Simulation summary

Calculations on TlInSn2Bi2 (Cm) with PBEsol yield a cell volume per atom of 28.3 Å^3/atom.